DFT results

compound; symmetry; method; result
CaMgRh2N2; Fmmm; r2SCAN meta-GGA; "cell volume 691.8 Å³; number of atoms in the cell 48"
Pb₂TiSnO₆ (lead titanium tin oxide); P4/mmm; CHGNet 0.3.0 (machine-learned potential); "volume of the unit cell (10 atoms) 133.6 Å³; volume per atom 13.36 Å³"
Sc₅Si₂As; I4/mcm; r2SCAN meta-GGA; "cell volume V (Z = 4) 625.9 Å³; volume per atom 19.56 Å³"
GeSi₃; R-3m; r2SCAN meta-GGA; "conventional cell volume (hexagonal axes) 497.3 Å³; number of formula units Z 6"
Zn₄SSe₃; Cm; DFT (PBEsol); "unit cell volume 345.7 Å³; number of formula units Z 2"
Fe₂PtNi₉ intermetallic; P4/mmm; DFT (PBEsol); unit-cell volume (12 atoms) 131.4 Å³
Ca₂CdPd₂ intermetallic; C2/m; DFT (PBEsol); "unit-cell volume 220.1 Å³; number of formula units Z 2"
NiFe₂SiO₆; Pna2₁; r2SCAN+U; "cell volume V (Z = 4) 415.2 Å³; volume per atom 10.38 Å³"
Ho₃CrO₆ (holmium chromium oxide); R-3; r2SCAN+U; "cell volume (hexagonal axes) 792.0 Å³; number of formula units Z 6; volume per atom 13.20 Å³"
CoP; Pnma; MACE-MPA-0 (machine-learned potential); cell volume (8 atoms) 90.59 Å³
Cu₂In intermetallic; Cmcm; DFT (PBEsol); unit cell volume (Z = 4) 176.6 Å³
cubic thallium hexafluorosilicate; -; PET-OMAD-S (machine-learned potential); "cell volume 597.8 Å³; number of atoms in the cell 36"
KV₃Si₂O₉; P6₃/mmc; r2SCAN+U; volume of the unit cell (30 atoms) 380.1 Å³
Al₄As₃Sb; P3m1; DFT (PBEsol); "unit-cell volume 194.7 Å³; number of formula units Z 1; volume per atom 24.33 Å³"
Ge5Si3; Pm; GFN1-xTB (tight binding); "unit cell volume 187.5 Å³; number of formula units Z 1; volume per atom 23.43 Å³"
ZnHg3S2Te2; R3m; Stillinger-Weber (force field); "volume of the conventional unit cell (hexagonal axes) 666.9 Å³; number of formula units Z 3"
MgSbAlTe₄; I-4; r2SCAN meta-GGA; unit cell volume (14 atoms) 496.4 Å³
Zr₆PdTe₂ (zirconium palladium telluride); P-62m; DFT (PBEsol); "unit cell volume 190.7 Å³; number of formula units Z 1; volume per atom 21.19 Å³"
VBrCl; Cm; PBE+D3(BJ); "unit cell volume 133.5 Å³; number of formula units Z 2"
KO₃Cl phase II; -; r2SCAN+D4; "volume of the unit cell (hexagonal axes) 236.5 Å³; number of formula units Z 3"
GeSiC3; R-3m; r2SCAN+rVV10; "unit-cell volume (hexagonal axes) 308.0 Å³; number of formula units Z 6"
hexagonal tungsten disilicide; P6₂22; DFT (PBEsol); "volume of the unit cell 119.9 Å³; number of atoms in the cell 9"
MgRuGa₂ intermetallic; Fm-3m; r2SCAN meta-GGA; "unit cell volume 236.8 Å³; number of formula units Z 4"
In3B3As2Sb4; P3m1; SevenNet-l3i5 (machine-learned potential); conventional cell volume (12 atoms) 273.5 Å³
Co3Ga; Pm-3m; DFT (PBEsol); cell volume (4 atoms) 44.14 Å³
Mo₂SSe₂Te; P3m1; PET-OMAD-S+D3(BJ) (machine-learned potential); "cell volume V (6 atoms) 114.1 Å³; volume per atom 19.02 Å³"
Ba8Sb; I4/mmm; r2SCAN meta-GGA; "cell volume 1027 Å³; number of atoms in the cell 18"
CdTeMoO₆; P-42₁m; rev-vdW-DF2; "unit cell volume 254.5 Å³; number of atoms in the cell 18; volume per atom 14.14 Å³"
Ti₄WCo₃ intermetallic; P4/mmm; rVV10; "cell volume V (Z = 1) 112.5 Å³; volume per atom 14.06 Å³"
Y₁₂Cu₅Bi intermetallic; Immm; r2SCAN meta-GGA; "unit cell volume (Z = 2) 946.1 Å³; volume per atom 26.28 Å³"
Ba₂SnPbO₆ (barium tin lead oxide); C2/m; PBEsol+D3(BJ); unit cell volume (20 atoms) 297.8 Å³
HgZnS₂ (mercury zinc sulfide); P3m1; Stillinger-Weber (force field); "unit cell volume 89.25 Å³; number of formula units Z 1"